DFT results

When Ta2Pb (space group I4/mmm) is calculated with HSEsol, the unit cell volume (6 atoms) is 115.0 Å³. We ran r²SCAN on Sr3SSe2 (space group Immm) and found that its unit cell volume is 357.8 Å³ and its number of atoms in the cell is 12. We ran r²SCAN on YBiWO6 (space group C2) and found that its volume of the unit cell (Z = 4) is 484.9 Å³. When LaSn2 (space group Cmmm) is calculated with r2SCAN+rVV10, the unit cell volume is 349.8 Å³, the number of atoms in the cell is 12 and the volume per atom is 29.15 Å³. We ran PBEsol on molybdenum diboride (space group I4_1/amd) and found that its unit cell volume (12 atoms) is 102.9 Å³. We ran r²SCAN on Mg2NbIr (space group F-43m) and found that its cell volume V is 261.8 Å³ and its number of formula units Z is 4. When Sc2InN3 (space group P4/nmm) is calculated with r²SCAN, the cell volume is 142.6 Å³, the number of formula units Z is 2 and the volume per atom is 11.89 Å³. When Ca2PdPtH8 (space group C2/m) is calculated with HSE12+SOC, the conventional cell volume (Z = 2) is 261.5 Å³ and the volume per atom is 10.90 Å³. When Li3GdCl6 (space group C2/c) is calculated with PBE+U, the unit-cell volume is 928.4 Å³, the number of atoms in the cell is 40 and the volume per atom is 23.21 Å³. We ran r2SCAN+U on Ca5VO6 (space group C2/m) and found that its unit cell volume is 313.2 Å³ and its number of atoms in the cell is 24. We ran MACE-MPA-0 (machine-learned potential) on α-germanium telluride (space group R3m) and found that its unit cell volume (hexagonal axes) is 171.5 Å³ and its number of atoms in the cell is 6. We ran GFN1-xTB (tight binding) on Ga3AlSbAs3 (space group Amm2) and found that its volume of the unit cell is 393.8 Å³ and its number of formula units Z is 2. When In2Ga6As3PSb4 (space group Fmm2) is calculated with r²SCAN, the volume of the unit cell is 1716 Å³ and the number of formula units Z is 4. We ran r²SCAN on HfZr2SiN4 (space group Pmm2) and found that its unit cell volume (Z = 1) is 88.27 Å³. When In3GaP4 (space group Cmmm) is calculated with MACE-MPA-0 (machine-learned potential), the cell volume (16 atoms) is 321.0 Å³ and the volume per atom is 20.06 Å³. When indium antimonide is calculated with PET-OMAD-S+D3(BJ) (machine-learned potential), the unit cell volume is 266.7 Å³, the number of formula units Z is 4 and the volume per atom is 33.34 Å³. When ZnSnBiSb (space group Cc) is calculated with PET-OMAD-S (machine-learned potential), the conventional cell volume (Z = 4) is 517.4 Å³. We ran LDA on IrCo (space group R-3m) and found that its volume of the unit cell (hexagonal axes) is 72.94 Å³ and its number of formula units Z is 3. We ran HSE06 on Ca2In (space group Cmcm) (remark: doubtful: the cell's symmetry or starting geometry may have kept it from a lower structure) and found that its volume of the unit cell is 404.1 Å³ and its number of formula units Z is 4. We ran PBE+U on MgLa4V3O12 (space group P-1) and found that its volume of the unit cell (Z = 1) is 250.4 Å³. We ran r²SCAN on Ta5WAs6 (space group Amm2) and found that its cell volume V is 402.9 Å³ and its number of formula units Z is 2. When GeSc2TiO6 (space group R3) is calculated with MACE-MPA-0 (machine-learned potential), the volume of the conventional unit cell (hexagonal axes, Z = 3) is 366.3 Å³. We ran PET-OMat-S+D3(BJ) (machine-learned potential) on Mg2HgZn2S5 (space group I-4m2) and found that its volume of the conventional unit cell (20 atoms) is 435.1 Å³. We ran SevenNet-l3i5 (machine-learned potential) on PdNi5 (space group P-6m2) and found that its volume of the conventional unit cell is 70.45 Å³, its number of atoms in the cell is 6 and its volume per atom is 11.74 Å³.